DFT results

Formula; Symmetry; System; Method; Adsorption energy of O by r2SCAN [eV]
Mo2Fe3Si; P63/mmc; (0001) surface; r²SCAN; -0.918